Calculated properties

| compound | space group | functional | result |
|---|---|---|---|
| Co3Fe2 | I4/mmm, no. 139 | r2SCAN | magnetic moment 11.3 μB per formula unit |
| Au2Zn2Sb | I4/mmm | PBEsol | total magnetic moment per formula unit 0.00 μB |